Simulation summary

Y2Mn3Ge (R-3m)
functional: DFT-r2SCAN
unit-cell volume (hexagonal axes, 18 atoms): 354.2 Å³

PtMn (P4/mmm)
functional: optB88-vdW
volume of the unit cell: 29.10 Å³
number of atoms in the cell: 2